{"compound": "rhombohedral B12 H12 I1 Rb3", "space_group": "R3̄m, rhombohedral", "method": "r²SCAN", "high-frequency dielectric constant ε∞": 2.89, "ε0 − ε∞": 4.01, "n": 1.70, "n_max − n_min": 0.005, "below-bandgap Fresnel reflectance": 0.067, "electronic polarisability [Å³ per formula unit]": 33.1}
{"compound": "monoclinic Br8 Hg2 Pd1 Tl2", "space_group": "C2/m, monoclinic", "method": "r2SCAN+rVV10", "energy above the hull (EAH) [meV atom⁻¹]": 0.0, "cohesive energy (E_coh) [eV/atom]": 2.39, "density [g/cm3]": 6.64, "formation enthalpy with spin-orbit coupling [eV/atom]": -0.628}
{"compound": "MgRuCuGa", "space_group": "Pmmm", "method": "r²SCAN", "imaginary dielectric function ε2 (interband only) at 3 eV": 16, "imaginary dielectric function ε2 (interband only) at 5 eV": 10}
{"compound": "lithium niobate (112̄0) with a silver(111) overlayer", "method": "r2SCAN+rVV10", "remark": "this method failed a lab check: a work of adhesion's change between two substrates", "interfacial cleavage energy [J/m2]": 0.620, "Wad (capped at 2γ_metal) [J/m2]": 0.620, "Young's contact angle [degrees]": 120}
{"compound": "orthorhombic Br3 Sm1", "space_group": "Cmcm, orthorhombic", "system": "T = 300 K", "method": "r2SCAN+rVV10", "lattice thermal conductivity along the a axis within a single 100 nm grain [W/mK]": 2.5, "intragranular κ_lat along the b axis (grain size 100 nm) [W/mK]": 0.41, "intragrain lattice thermal conductivity along c for a grain size of 100 nm [W/mK]": 1.9}
{"compound": "Ga-I", "method": "r²SCAN", "average self-force constant of Ga [N/m]": 87}
{"compound": "orthorhombic Be1 Cd1 Se2", "space_group": "Pmc2₁, orthorhombic", "method": "r²SCAN", "density of states effective mass for electrons [m_0]": 0.18, "effective density of states in the conduction band at 300 K [cm⁻³]": 1.9e+18, "energy distance from the lowest conduction band to the next [eV]": 0.65, "effective mass of holes [m_0]": 0.58, "hole DOS effective mass [m_0]": 0.92, "effective density of states in the valence band at 300 K [cm⁻³]": 2.2e+19}
{"compound": "LaYCu2Ge2", "space_group": "P-3m1", "method": "r²SCAN", "number of 3d electrons per copper atom in filled states": 9.7, "occupied Cu 3d band centre relative to EF [eV]": -3.41, "number of 4s electrons per germanium atom in filled states": 1.4, "occupied Ge 4s band centre relative to EF [eV]": -8.79, "number of 4p electrons per germanium atom in filled states": 3.4, "occupied Ge 4p band centre relative to EF [eV]": -2.46}